## NiAg₂TlF₈ (space group P2/m)
r2SCAN+U results
field gradient Vzz (Tl): -15.8 ×10²¹ V/m²
field gradient's asymmetry (Tl): 0.89
field gradient Vzz (Ag): -10.1 ×10²¹ V/m²
field gradient's asymmetry (Ag): 0.06
field gradient Vzz (Ni): -2.93 ×10²¹ V/m²
field gradient's asymmetry (Ni): 0.10

## Al₃MnZr₂ (space group P6₃/mmc)
r2SCAN meta-GGA results
calculated band gap: 0.00 eV